First-principles data

[r2SCAN+rVV10] Cr(110) bonded to baddeleyite-structured HfO2(−111) (remark: this method failed a lab check: a work of adhesion's change between two substrates): interface separation energy = 2.07 J/m2, metal–substrate work of adhesion Wa (not exceeding 2σ_metal) = 2.07 J/m2, equilibrium wetting angle θeq = 110 degrees
[r2SCAN+rVV10] P4/mmm TiAl(110) on top of P-3m1 MgBe2N2(10-11) (remark: this method failed a lab check: work of separation): work of separation per unit area = 1.41 J/m2
[r2SCAN+rVV10] P4_2/mnm TiO2(100) on top of Pm-3m BaZrO3(100): work of separation per unit area = 1.23 J/m2, minimum distance across the interface d_min = 1.78 Å, interface dipole potential step ΔV = 1.50 eV
[r2SCAN+rVV10] P-31m BaSb2O6(11-20) on top of P4_2/mnm TiO2(100): work of separation per unit area = 0.995 J/m2, minimum distance across the interface d_min = 1.95 Å, interface dipole potential step ΔV = -1.27 eV
[r2SCAN+rVV10] Fm-3m Al(111) on top of Pmmn Ag3Sn(100): work of separation per unit area = 1.60 J/m2, minimum distance across the interface d_min = 2.67 Å, ΔΦ (Al relative to Ag3Sn) = -0.54 eV
[r2SCAN+rVV10] I-42d ZnSiAs2(110) on top of Fm-3m SrCl2(110): work of separation per unit area = 0.336 J/m2, minimum distance across the interface d_min = 2.19 Å, interface dipole potential step ΔV = 1.42 eV
[r2SCAN+rVV10] Fd-3m ScNi2(100) on top of R-3m CdCN2(01-12) (remark: this method failed a lab check: work of separation): work of separation per unit area = 1.78 J/m2
[r2SCAN+rVV10] Tl(0001) on Ca-ended CaZrO3(010) (orthorhombic perovskite structure) (remark: this method failed a lab check: a work of adhesion's change between two substrates): interface separation energy = 0.58 J/m2, metal–substrate work of adhesion Wa (not exceeding 2σ_metal) = 0.58 J/m2, equilibrium wetting angle θeq = 76 degrees
[r2SCAN+rVV10] R-3c LaCuO3(01-12) on P63/mmc MoSe2(0001) (remark: this method failed a lab check: work of separation): work of separation per unit area = 0.62 J/m2
[r2SCAN+rVV10] P2_1/m ZrTe3(001) on top of Fm-3m TaN(100): work of separation per unit area = 1.24 J/m2, minimum distance across the interface d_min = 2.95 Å, ΔΦ (ZrTe3 relative to TaN) = 1.94 eV
[r2SCAN+rVV10] Pm-3m ScRh3(100) on top of Fm-3m Au(111), lattice match 3: work of separation per unit area = 3.40 J/m2, minimum distance across the interface d_min = 2.64 Å, ΔΦ (ScRh3 relative to Au) = -0.804 eV
[r2SCAN+rVV10] P4/mbm V3B2(201) on P63/mmc Mg(0001): work of separation per unit area = 2.54 J/m2, minimum distance across the interface d_min = 2.26 Å, ΔΦ (V3B2 relative to Mg) = 0.753 eV